Computed values

crystal & theory & large-polaron binding energy for holes [meV] & electron Fröhlich polaron binding energy [meV] \\
\hline
layered LiNbO$_{2}$ & r2SCAN & 54 & 104 \\